Al2W2Ti (P4/mbm) | PBEsol | formation energy per atom: 0.0 eV/atom
Hf3MoC4 (R-3m) | r2SCAN | wavelength at the reflectance minimum: 470 nm | reflectivity at the dip: 37 %
ZrP2S6 (Fdd2) | r2SCAN and r2SCAN+rVV10 | largest component of the Pockels tensor: 5.81 pm/V | maximum electro-optic figure of merit n³r: 76.0 pm/V | largest electro-optic n³r normalised to the permittivity along the field: 7.95 pm/V
Pt5NiNb (P4/mmm) | r2SCAN | electric field gradient V_zz at Nb: -2.61 ×10²¹ V/m² | EFG asymmetry parameter η at the Nb site: 0.00 | modulus of the niobium nuclear quadrupole coupling e²Qq/h: 20.2 MHz | highest ν_NQR(Nb): 3.37 MHz | electric field gradient V_zz at Ni: 3.39 ×10²¹ V/m² | EFG asymmetry parameter η at the Ni site: 0.00
Ba2Ga(OH)7 (C2/c) | r2SCAN | conduction-band density-of-states effective mass: 0.44 m_0 | effective density of states for electrons at room temperature: 7.4e+18 per cm³ | energy offset of the second conduction band from the first: 1.31 eV | hole mass: 11 m_0 | hole density-of-states effective mass: 15 m_0 | N_v at room temperature: 1.5e+21 per cm³
GaZnLiF6 (P42nm) | r2SCAN | energy above the convex hull: 0.0 meV atom⁻¹ | cohesion energy: 4.13 eV/atom | density: 4.41 g/cm^3
TiO2-II (Pbcn) | PBEsol, with HSE06's band energies | hole density-of-states effective mass (HSE06 bands): 2.08 m_0
Fe2MnGeH (P4/mmm) | r2SCAN | local magnetic moment on Mn: 2.67 μB | local magnetic moment on Fe: 2.33 μB | local magnetic moment on Ge: -0.15 μB
Ga4In3Zn2 (P-1) | r2SCAN | PDOS(E_F) of zinc 3d orbitals per eV per atom of Zn: 0.010 | PDOS(E_F) of indium 5s orbitals per eV per atom of In: 0.11 | PDOS(E_F) of indium 5p orbitals per eV per atom of In: 0.26 | PDOS(E_F) of gallium 4s orbitals per eV per atom of Ga: 0.067 | PDOS(E_F) of gallium 4p orbitals per eV per atom of Ga: 0.33
YbHfRh2 (P4/mmm) | r2SCAN | absorptive part of the interband relative permittivity at 3 eV: 9.0 | absorptive part of the interband relative permittivity at 5 eV: 11
In2PtLi (Fm-3m) | WC | lowest ω_opt(Γ) (< 0 if imaginary): 110.9 cm⁻¹
KAuSe2O8 (C2/m) | HSE06 | calculated smallest direct gap: 3.18 eV | calculated band gap with SOC: 3.26 eV | calculated min. direct gap (incl. SOC): 3.26 eV
Cs3CaAs2O8 (C2/m) | r2SCAN | total magnetic moment per atom: 0.1 Bohr magnetons per atom
Ru3Pd3Ta2Si4 (I4/mmm) | r2SCAN+D3(BJ)-ATM | volume per atom: 14 A^3/atom
BaAs2InS4 (I222) | PET-OMat-S (machine-learned potential) | lowest ω_opt(Γ) (< 0 if imaginary): -145.0 cm⁻¹
Li4CaB10O20H4 (Pnc2), missing H atom, Wyckoff position 4c at (0.32, 0.12, 0.36) | r2SCAN with HSE06 band edges (remark: further charges may be stable) | unpaired electron count at charge 0: 1 | unpaired electron count at charge -1: 0.00